Calculated properties

According to r²SCAN, CaMgPtGe2 (I-4m2) has an energy of formation of -0.7 eV per atom. According to r²SCAN, NiZnAl4 (P4/mcc) has an energy of formation of -0.2 eV per atom. According to r²SCAN, tetragonal Rh₂IrZn₅ (I4/mmm, #139) has an energy of formation of -0.4 eV per atom. At the MACE-MPA-0 (machine-learned potential) level, monoclinic ordered LaZn₁.₅Cd₂.₅ (C2, #5) shows an energy of formation of -0.2 eV per atom.